{"formula": "Ni₅In₂Pb", "sg": "I4/mmm", "xc": "PET-OMat-S (machine-learned potential)", "ΔE_f [eV atom⁻¹]": 0.1}
{"formula": "SnGe₂O₆", "sg": "P4₂/mnm", "case": "temperature: 900, bands: hse06, carriers: holes, doping: 19", "xc": "AMSET without the carriers' screening of phonons (r2SCAN's bands fitted to HSE06's, with spin-orbit coupling)", "thermoelectric power from AMSET for 10¹⁹ holes/cm³ at 900 K [μV/K]": 457, "AMSET power factor S²σ at optimal hole doping at 900 K [μW/(cm K²)]": 1.9, "peak thermoelectric power factor (PF) for holes along the most favorable axis calculated with AMSET at 900 K [μW/(cm K²)]": 2.2, "ratio of the maximum p-type power factor along the best axis to the worst-axis power factor at the same carrier concentration (AMSET, 900 K)": 1.5, "dimensionless figure of merit at 900 K, optimized over hole concentration, for an assumed phonon thermal conductivity": 0.15}
{"formula": "CaMg₅AlGa", "sg": "C2/c", "xc": "HSE06", "mean atomic volume [Å³ per atom]": 24}
{"formula": "Sr3Al2As3P", "sg": "C2", "case": "+1.2% uniaxial strain along [100]", "xc": "PBEsol", "remark": "without LO-TO splitting", "highest-frequency Γ mode without LO–TO splitting [cm-1]": 387}
{"formula": "Ba₂CaAl₂As₄", "sg": "C2/m", "case": "Cr substitutional on Al", "xc": "r2SCAN+rVV10 with HSE06 band edges", "no-phonon line energy for hole trapping by the defect in charge state -1 [eV]": 0.47, "Franck–Condon shift for hole capture at charge -1 [eV]": 0.17, "avg. phonon energy (h⁺ capture at q = -1) [meV]": 20, "S (Huang–Rhys, lower bound) for h⁺ capture at q = -1": 8.4, "classical activation barrier to radiationless hole capture at a centre of charge -1 [eV]": 0.13, "emission maximum assuming radiative hole capture by a center of charge -1 [eV]": 0.30}
{"formula": "Si₃Ge (112) [diamond structure (110)] with a LaTaO₄ (100) overlayer", "xc": "r2SCAN+rVV10", "work of separation per unit area [J/m2]": 1.31, "shortest film–substrate distance [Å]": 1.75, "interface dipole barrier [eV]": -2.89}
{"formula": "RbTl₂VSe₄", "sg": "I4̄2m", "xc": "r2SCAN+rVV10 shifted to the HSE06 gap", "long-wavelength limit of the optical refractive index n_∞": 2.73, "optical permittivity ε_opt": 7.45, "n at 589 nm": 3.26, "long-wavelength refractive-index anisotropy": 0.382, "589 nm birefringence": 0.707, "direct optical absorption onset E_onset at 1 μm⁻¹ [eV]": 2.29}
{"formula": "Zn₃BeSe₄", "sg": "I4̄2m", "case": "Li substitutional on Be", "xc": "r2SCAN with HSE06 band edges", "transition level ε(0/-) measured from the VBM [eV]": 0.19, "transition level ε(0/-) measured down from the CBM [eV]": 2.79}
{"formula": "LaAu2Li2", "sg": "I4/mmm", "xc": "PBEsol", "ΔE_f [eV atom⁻¹]": -0.6}
{"formula": "Ca2CuZn4Ga3", "sg": "P-4m2", "xc": "r2SCAN", "Cu quadrupolar coupling constant C_Q (absolute value) [MHz]": 3.42, "position of the highest-frequency peak in the copper NQR spectrum [MHz]": 1.71}
{"formula": "Mo₂FeCo₃", "sg": "P6₃/mmc", "xc": "r2SCAN", "mean atoms-in-molecules (AIM) charge on Mo [e]": 0.43, "mean atoms-in-molecules (AIM) charge on Fe [e]": 0.03, "mean atoms-in-molecules (AIM) charge on Co [e]": -0.30}
{"formula": "B₈P₄Br₆", "sg": "P1̄", "xc": "HSE06", "calculated direct band gap [eV]": 4.33, "bandgap calculated with spin–orbit coupling (SOC) [eV]": 4.17}
{"formula": "PuAl3", "sg": "Pm-3m", "case": "+3% biaxial strain in the (001) plane", "xc": "PBEsol", "mean atomic volume [Å³ per atom]": 19}
{"formula": "chalcopyrite NaPN₂", "sg": "I4̄2d", "xc": "a thermal average over PBEsol's bands (fitted to HSE06's)", "hole conductivity effective mass (HSE06 bands) [m_e]": 1.958}
{"formula": "RbKLaYO4", "sg": "P2/m", "xc": "PBEsol", "bulk modulus B [GPa]": 79}
{"formula": "Co₇Ni₂", "sg": "P3̄1m", "xc": "r2SCAN", "modulus of rigidity (G) [GPa]": 99, "modulus of elasticity in tension [GPa]": 258}